Computed values

- Ga₂S₂Te (space group R-3m, #166): LDA volume of the unit cell (hexagonal axes, Z = 3) 308.9 Å³, volume per atom 20.59 Å³
- BeZnSe₂ (space group Pmc2₁, #26): HSE06 volume of the unit cell (8 atoms) 159.3 Å³
- lutetium sesquioxide (space group Pbcn, #60): r2SCAN volume of the unit cell 262.9 Å³, number of formula units Z 4
- ordered PbSe₀.₇₅Te₀.₂₅ (space group P2/c, #13): MACE-MPA-0 (machine-learned potential) volume of the unit cell 505.2 Å³, number of atoms in the cell 16, volume per atom 31.58 Å³
- Sr₃Er₂UAs₆ (space group C2/m, #12): r²SCAN+rVV10 volume of the unit cell (24 atoms) 641.0 Å³
- iron disilicide (space group I4/mcm, #140): PBEsol (remark: not the ground state) volume of the unit cell (Z = 4) 144.1 Å³
- Cu4SnSiTe6 (space group Cm): MACE-MPA-0 (machine-learned potential) volume of the unit cell 674.9 Å³, number of atoms in the cell 24
- CsSbTe₂ (space group R3m, #160): r2SCAN volume of the unit cell (hexagonal axes) 479.2 Å³, number of atoms in the cell 12
- Ba₃STeSe (space group P2/m, #10): r2SCAN volume of the unit cell 454.0 Å³, number of formula units Z 2
- HgReCl₆ (space group C2, #5): r²SCAN+rVV10 volume of the unit cell 416.6 Å³, number of atoms in the cell 16
- TaNbP2 (space group Fmm2): PET-OMat-S (machine-learned potential) volume of the unit cell 1028 Å³, number of formula units Z 16, volume per atom 16.06 Å³
- Rh₂NbGa (space group I4/mmm, #139): r2SCAN volume of the unit cell (Z = 2) 117.7 Å³
- SrMg₂InAl (space group I4mm, #107): LDA volume of the unit cell (Z = 2) 252.6 Å³
- V₂AlB₆ (space group Cmmm, #65): PBE volume of the unit cell (18 atoms) 144.4 Å³, volume per atom 8.020 Å³
- Sc4BI5 (space group C2/m): r²SCAN+rVV10 volume of the unit cell (Z = 2) 562.0 Å³
- Mn₃Co₂NiPb₆ (space group Cmmm, #65): r2SCAN (remark: doubtful) volume of the unit cell (Z = 2) 514.4 Å³, volume per atom 21.43 Å³
- L12 PtFe₃: HSE06 volume of the unit cell 53.99 Å³, number of atoms in the cell 4, volume per atom 13.50 Å³
- GeWO5 (space group Cm): SevenNet-l3i5 (machine-learned potential) volume of the unit cell (Z = 6) 512.0 Å³
- Sn2SiS4 (space group P21): r²SCAN+rVV10 volume of the unit cell 341.0 Å³, number of atoms in the cell 14
- MgCd₂S₃ (space group P-3m1, #164): MACE-MPA-0+D3(BJ) (machine-learned potential) volume of the unit cell 114.3 Å³, number of atoms in the cell 6
- SrMgPdZn (space group R3m, #160): r2SCAN volume of the unit cell (hexagonal axes, 12 atoms) 294.1 Å³
- Zr₂FeIr₂CoAl₂ (space group P-4m2, #115): PBEsol volume of the unit cell 117.0 Å³, number of formula units Z 1, volume per atom 14.63 Å³
- HfPtNiGa (space group F-43m, #216): HSE06 volume of the unit cell (Z = 4) 244.7 Å³
- Cs₂RhPdH₆ (space group Fm-3m, #225): r2SCAN volume of the unit cell (40 atoms) 571.2 Å³